{"compound": "InV2HfC", "space_group": "P4/mmm, tetragonal", "method": "PBEsol", "cell volume V [Å³]": 73.03, "number of formula units Z": 1}
{"compound": "W2N3H", "space_group": "P63/mmc, hexagonal", "method": "rev-vdW-DF2", "unit cell volume [Å³]": 112.7, "number of formula units Z": 2}